DFT results

With r2SCAN, we obtain for monoclinic Ho2CuB4O10 [P2_1/c, monoclinic] a valence band effective density of states Nv at room temperature of 1.2e+21 cm⁻³, a spacing between the uppermost valence band and the next one of like spin of 0.00 eV and an absolute VBM↑–VBM↓ separation of 0.34 eV.

With r2SCAN+U, we obtain for monoclinic cesium cobalt fluoride Cs3Co2F9 [C2/c, monoclinic] a valence band effective density of states Nv at room temperature of 1.6e+21 cm⁻³, a spacing between the uppermost valence band and the next one of like spin of 0.00 eV and an absolute VBM↑–VBM↓ separation of 0.33 eV.

Calculations on NaV3O7 [C2] with r2SCAN+U yield a valence band effective density of states Nv at room temperature of 1.8e+20 cm⁻³, a spacing between the uppermost valence band and the next one of like spin of 0.01 eV and an absolute VBM↑–VBM↓ separation of 2.08 eV.

Calculations on Ag2MnTeO6 [R3] with r2SCAN+U yield a valence band effective density of states Nv at room temperature of 7.9e+20 cm⁻³, a spacing between the uppermost valence band and the next one of like spin of 0.00 eV and an absolute VBM↑–VBM↓ separation of 0.05 eV.

Calculations on triclinic rubidium silver europium fluoride Rb2AgEuF6 [P-1, triclinic] with r2SCAN yield a valence band effective density of states Nv at room temperature of 2.3e+20 cm⁻³, a spacing between the uppermost valence band and the next one of like spin of 0.00 eV and an absolute VBM↑–VBM↓ separation of 0.25 eV.

Calculations on orthorhombic C12H8Br2N4Ni [Fdd2, orthorhombic] with r2SCAN+rVV10 yield a valence band effective density of states Nv at room temperature of 1.1e+20 cm⁻³, a spacing between the uppermost valence band and the next one of like spin of 0.00 eV and an absolute VBM↑–VBM↓ separation of 0.50 eV.

With r2SCAN+U+rVV10, we obtain for C8H16Mn3N6O16 [P-1] a valence band effective density of states Nv at room temperature of 2.1e+20 cm⁻³, a spacing between the uppermost valence band and the next one of like spin of 0.41 eV and an absolute VBM↑–VBM↓ separation of 0.60 eV.

Calculations on orthorhombic sodium magnesium rhodium fluoride Na2MgRhF8 [Cmmm, orthorhombic] with r2SCAN yield a valence band effective density of states Nv at room temperature of 6.2e+20 cm⁻³, a spacing between the uppermost valence band and the next one of like spin of 0.35 eV and an absolute VBM↑–VBM↓ separation of 0.34 eV.

Calculations on USn2Se4 [Pbam] with r2SCAN+rVV10 yield a valence band effective density of states Nv at room temperature of 2.3e+20 cm⁻³, a spacing between the uppermost valence band and the next one of like spin of 0.00 eV and an absolute VBM↑–VBM↓ separation of 0.34 eV.

With r2SCAN+rVV10, we obtain for triclinic C10H20Cl2CuN4O10 [P-1, triclinic] a valence band effective density of states Nv at room temperature of 6.5e+20 cm⁻³, a spacing between the uppermost valence band and the next one of like spin of 0.01 eV and an absolute VBM↑–VBM↓ separation of 0.04 eV.

Calculations on NaPb2NpBr8 [P2/m] with r2SCAN+rVV10 yield a valence band effective density of states Nv at room temperature of 4.1e+20 cm⁻³, a spacing between the uppermost valence band and the next one of like spin of 0.06 eV and an absolute VBM↑–VBM↓ separation of 1.31 eV.

With r2SCAN+U, we obtain for rhombohedral Ca2Fe3Sb(PO4)6 [R3, rhombohedral] a valence band effective density of states Nv at room temperature of 8.5e+19 cm⁻³, a spacing between the uppermost valence band and the next one of like spin of 0.21 eV and an absolute VBM↑–VBM↓ separation of 0.06 eV.

With r2SCAN, we obtain for monoclinic silver rhodium fluoride AgRhF6 [P2_1/c, monoclinic] a valence band effective density of states Nv at room temperature of 1.5e+20 cm⁻³, a spacing between the uppermost valence band and the next one of like spin of 0.03 eV and an absolute VBM↑–VBM↓ separation of 0.32 eV.

Calculations on monoclinic RbGeVTe3 [P2_1/m, monoclinic] with r2SCAN+rVV10 yield a valence band effective density of states Nv at room temperature of 8e+19 cm⁻³, a spacing between the uppermost valence band and the next one of like spin of 0.26 eV and an absolute VBM↑–VBM↓ separation of 0.02 eV.

Calculations on tetragonal CrGeRuO6 [P4_2nm, tetragonal] with r2SCAN+U yield a valence band effective density of states Nv at room temperature of 2.7e+20 cm⁻³, a spacing between the uppermost valence band and the next one of like spin of 0.00 eV and an absolute VBM↑–VBM↓ separation of 0.15 eV.

With r2SCAN+U+rVV10, we obtain for triclinic rubidium titanium iodide RbTiI3 [P1, triclinic] a valence band effective density of states Nv at room temperature of 4.5e+20 cm⁻³, a spacing between the uppermost valence band and the next one of like spin of 0.00 eV and an absolute VBM↑–VBM↓ separation of 0.00 eV.

Calculations on Sm6TcO12 [R-3] with r2SCAN yield a valence band effective density of states Nv at room temperature of 1e+21 cm⁻³, a spacing between the uppermost valence band and the next one of like spin of 0.93 eV and an absolute VBM↑–VBM↓ separation of 1.01 eV.

Calculations on Na2MnCr2Se6 [C2/m] with r2SCAN yield a valence band effective density of states Nv at room temperature of 8.2e+19 cm⁻³, a spacing between the uppermost valence band and the next one of like spin of 0.00 eV and an absolute VBM↑–VBM↓ separation of 0.14 eV.

Calculations on monoclinic strontium copper rhodium oxide Sr3CuRhO6 [C2/c, monoclinic] with r2SCAN yield a valence band effective density of states Nv at room temperature of 1.7e+20 cm⁻³, a spacing between the uppermost valence band and the next one of like spin of 0.02 eV and an absolute VBM↑–VBM↓ separation of 0.21 eV.

With r2SCAN+U, we obtain for rhombohedral silver uranium fluoride AgUF6 [R-3, rhombohedral] a valence band effective density of states Nv at room temperature of 2.1e+21 cm⁻³, a spacing between the uppermost valence band and the next one of like spin of 0.00 eV and an absolute VBM↑–VBM↓ separation of 0.02 eV.

With r2SCAN, we obtain for tetragonal thallium lead neptunium fluoride Tl2PbNpF8 [I-4m2, tetragonal] a valence band effective density of states Nv at room temperature of 1.3e+20 cm⁻³, a spacing between the uppermost valence band and the next one of like spin of 0.05 eV and an absolute VBM↑–VBM↓ separation of 0.80 eV.

Calculations on rhombohedral uranium neptunium chloride UNpCl6 [R-3, rhombohedral] with r2SCAN+U yield a valence band effective density of states Nv at room temperature of 2.9e+21 cm⁻³ and a spacing between the uppermost valence band and the next one of like spin of 0.00 eV.

With r2SCAN+U, we obtain for BiMn3O8 [P4332] a valence band effective density of states Nv at room temperature of 3.2e+20 cm⁻³, a spacing between the uppermost valence band and the next one of like spin of 0.00 eV and an absolute VBM↑–VBM↓ separation of 0.18 eV.

Calculations on KPbVCl6 [P312] with r2SCAN+U+rVV10 yield a valence band effective density of states Nv at room temperature of 9.2e+19 cm⁻³, a spacing between the uppermost valence band and the next one of like spin of 0.29 eV and an absolute VBM↑–VBM↓ separation of 0.75 eV.